Computed values

the bands' velocities (r²SCAN, with PBEsol's spin-orbit correction) gives As<sub>2</sub>LaTh (R-3m, rhombohedral) (spin-orbit: if heavy) a ħω_p (r²SCAN) of 4.21 eV.